| crystal | symmetry | functional | net spin moment [μB/atom] |
|---|---|---|---|
| Ni1 Re1 Sn1 | P-43m | DFT-r2SCAN | 0.32 |